compound, space group, case, theory, remark, result, measured
Y2Au, #36, -, DFT (r2SCAN), -, plasma energy 2.53 eV; root-mean-square Fermi velocity 2.81 ×10⁵ m/s; ρ·λ 24.6 ×10⁻¹⁶ Ω m²; min. plasma freq. 1.80 eV; ħω_p (max) 3.30 eV; resistivity scaling figure of merit ρλ for the best axis 16.4 ×10⁻¹⁶ Ω m², -
Tl4Ra3O9, R32, -, hybrid DFT (HSE06), -, theoretical band-gap energy 0.58 eV, -
SrScMg2In4, #166, -, DFT (r2SCAN), -, NN Mg–In separation 2.92 Å; NN Sc–In separation 3.06 Å; NN Sr–In separation 3.50 Å, -
aluminate sodalite Cd4Al6O12S, -, -, DFT (r2SCAN), -, zz component of the O electric-field-gradient tensor in its principal axis system -4.29 ×10²¹ V/m²; electric field gradient asymmetry η at the oxygen nucleus 0.40; absolute value of eQV_zz/h at the oxygen nucleus 2.65 MHz; highest O NQR frequency 0.774 MHz; zz component of the S electric-field-gradient tensor in its principal axis system 0.00 ×10²¹ V/m², -
FrCuMgSe2, Cmme, -, hybrid DFT (HSE06), -, theoretical band-gap energy 3.26 eV, -
NbRuCoGa, F-43m, -, hybrid DFT (HSE06), -, total magnetic moment per atom 0.25 Bohr magnetons per atom, -
WSn3S5Se3, #8, -, v2-sregTM, -, electronic density of states near the Fermi level (within about 0.4 eV) 0.403 states/eV per atom, -
La2Si2O7, #12, -, hybrid DFT (HSE06), -, high-frequency dielectric constant ε_∞ 3.03; refractive index (RI) 1.74; double refraction 0.076; electronic zero-frequency reflectivity R(0) 0.073; electronic contribution to the polarizability 15.6 Å³ per formula unit, "La2Si2O7 (phase not stated): refractive index = 1.762 (at 589 nm, greatest principal value)"
Ga2Al4O9(10-11) surface, #165, "terminated by 3 O, with GaAl2 beneath, from the bulk band edges", DFT (r2SCAN), -, surface ionization energy 8.51 eV, -
RbNa2SbBr6, #146, -, r2SCAN+rVV10, -, cell volume per atom 33.0 Å³/atom, -
Sc2AuAg3, P4mm, "In substituting for Ag (next to 5 Ag and 5 Sc), 1 in 12", DFT (r2SCAN), -, unit-cell edge length a 3.551 Å; lattice parameter c 8.901 Å; average nearest-neighbor distance at the 10-coordinate dopant site 2.975 Å; ΔV/V (per-atom volumes) 1.238 %, -
C8H6BrNS, #19, -, r2SCAN+SOC, -, spin splitting ΔE_VB 0.00 meV; energy separation of the spin-split conduction bands 1 meV, -
Y5CN4(11-20) surface, #166, 6.9 Å film, hybrid DFT (HSE06), doubtful: it includes the strain energy of another functional's geometry, surface energy per unit area 2.04 J/m², -
Ba4Ga, I4/m, -, DFT (r2SCAN), -, electronic density of states near the Fermi level (within about 0.2 eV) 0.827 states/eV per atom, -
SrIrIn2, #63, -, DFT (r2SCAN), -, Im ε_inter at ħω = 0.5 eV 42; Im ε_inter at ħω = 0.75 eV 31; Im ε_inter at ħω = 1 eV 26; Im ε_inter at ħω = 1.25 eV 22; Im ε_inter at ħω = 1.5 eV 18; Im ε_inter at ħω = 2 eV 13, -
CoAuSb2, #164, -, DFT (r2SCAN), -, average spin moment m_s per Co site including the moments it induces 0.56 Bohr magnetons, -